Calculated properties

compound; space group; method; result
Cu₂MgY; Fm3̄m; r²SCAN; "occupation n_4d per Y atom 2.7; centroid of the occupied Y 4d PDOS (EF = 0) -1.98 eV; occupation n_3d per Cu atom 9.7; centroid of the occupied Cu 3d PDOS (EF = 0) -3.03 eV"
NbAs (001) (I4₁md)/CoAsS (010) (Pca2₁) interface; -; r²SCAN+rVV10; shortest distance across the interface 2.42 Å